Q: What does DFT-HSE06 give for vacancy-ordered double perovskite cesium platinum iodide (carriers: holes)?
A: The hole mass in HSE06, in the lightest direction is 1.43 mₑ, the hole mass in HSE06, in the heaviest direction is 1.43 mₑ, the density-of-states mass of the holes in HSE06 is 2.58 mₑ, the assured density-of-states mass of the holes in HSE06 is 2.58 mₑ, the complexity factor of the holes in HSE06 is 2.4 and the assured complexity factor of the holes in HSE06 is 2.4.